* AgNO2 in Imm2, #44: optB88-vdW unit cell volume 107.4 Å³, number of formula units Z 2
* MnP-type PtGe in Pnma: PET-OMat-S (machine-learned potential) unit cell volume 134.7 Å³, number of atoms in the cell 8
* CsNa2P in R3m, #160: HSE unit cell volume (hexagonal axes) 418.7 Å³, number of formula units Z 3
* SnZr5N8 in R-3m, #166: MACE-MPA-0 (machine-learned potential) unit cell volume (hexagonal axes) 580.2 Å³, number of formula units Z 3, volume per atom 13.81 Å³